First-principles data

crystal	space group	functional	magnetic moment per atom [μB/atom]
RbSb3Te5	Pnma, No. 62	r2SCAN+rVV10	0.0